Q: What does r2SCAN meta-GGA give for ZrNpRb2O6 in Fm-3m?
A: The energy above the convex hull is 43 meV/atom, the energy of cohesion is 5.83 eV/atom, the crystal density is 6.64 g cm⁻³ and the formation energy per atom including spin-orbit coupling is -3.004 eV/atom.

Task: estimate the r2SCAN meta-GGA result for GdLaLi2F8 in I-4.
Answer: energy above the convex hull 25 meV/atom, energy of cohesion 5.52 eV/atom and crystal density 4.91 g cm⁻³

Task: estimate the r2SCAN meta-GGA result for K3Li2Ba3Al4O20B6F in P-62c.
Answer: energy above the convex hull 4 meV/atom, energy of cohesion 6.02 eV/atom and crystal density 3.20 g cm⁻³

Task: estimate the r²SCAN+rVV10 result for CdSr2As2 in Cmc2_1.
Answer: energy above the convex hull 0.0 meV/atom, energy of cohesion 3.42 eV/atom and crystal density 5.10 g cm⁻³

Task: estimate the r²SCAN+rVV10 result for BaCl2 in P-62m.
Answer: energy above the convex hull 0.0 meV/atom, energy of cohesion 4.64 eV/atom and crystal density 4.00 g cm⁻³
Measurements on BaCl2 (Pnma) find a cohesive energy of 4.42 eV per atom (heats of formation). Measurements on BaCl2 (α, monoclinic) find a density of 3.856 g/cm³ (297 K).

Q: What does r²SCAN+rVV10 give for C16H22O2 in P-1?
A: The energy above the convex hull is 155 meV/atom, the energy of cohesion is 4.66 eV/atom and the crystal density is 1.24 g cm⁻³.

Q: What does r2SCAN meta-GGA give for Hg2Ag2KF7 in Imm2?
A: The energy above the convex hull is 62 meV/atom, the energy of cohesion is 2.77 eV/atom, the crystal density is 6.45 g cm⁻³ and the formation energy per atom including spin-orbit coupling is -1.627 eV/atom.

Task: estimate the r²SCAN+rVV10 result for PuRbGe2Cl8 in P-1.
Answer: energy above the convex hull 83 meV/atom, energy of cohesion 3.58 eV/atom, crystal density 3.46 g cm⁻³ and formation energy per atom including spin-orbit coupling -1.638 eV/atom